Ag2PtI6 (silver platinum iodide) [P-31m] / r2SCAN with spin–orbit coupling / valence-band spin splitting 0.00 meV / k-linear spin-splitting coefficient of the valence band 0.00 eV Å / spin splitting of the conduction band 0.00 meV / conduction band spin splitting parameter αc 0.00 eV Å
BaCaMnTe3 (barium calcium manganese telluride) [Cmcm] / r2SCAN+rVV10 / mass density 5.11 g/cm3